Calculated properties

At the DFT (PBEsol) level, orthorhombic CsInHgSe2 [No. 67] shows an electronic density of states near the Fermi level (within about 0.2 eV) of 0.107 states/eV per atom. At the r²SCAN+rVV10 level, the (101) facet of orthorhombic BaBAsS4 [No. 62] (terminated by S over 2 S, from the bulk band edges) shows a surface electron affinity χ of 3.42 eV. According to r²SCAN+U, orthorhombic Ti2SnTaO8 [No. 65] has a number of 3d electrons per titanium atom in filled states of 1.9, a centre of gravity of the occupied Ti 3d states with respect to the top of the valence band of -4.69 eV, a number of 5s electrons per tin atom in filled states of 0.6, a centre of gravity of the occupied Sn 5s states with respect to the top of the valence band of -9.08 eV, a number of 5p electrons per tin atom in filled states of 0.8 and a centre of gravity of the occupied Sn 5p states with respect to the top of the valence band of -6.83 eV. According to r2SCAN meta-GGA, cubic La4IrZn [No. 216] has a DOS(E_F) (with SOC) of 0.69 per eV per atom and a cohesion energy calculated with SO coupling of 4.33 eV/atom.